First-principles data

1. monoclinic Bi₂O₃ (space group C2/c, monoclinic): r2SCANh volume of the conventional unit cell (Z = 4) 339.6 Å³, volume per atom 16.98 Å³
2. tetragonal Ba₂LaSF₅ (space group P4/nmm, tetragonal): r2SCAN volume of the unit cell (Z = 2) 349.7 Å³, volume per atom 19.43 Å³
3. IrSn (space group P21/c): r2SCAN unit-cell volume (Z = 4) 142.2 Å³
4. orthorhombic SrTi₂N₃ (space group Immm, orthorhombic): PBEsol cell volume (Z = 2) 146.9 Å³, volume per atom 12.24 Å³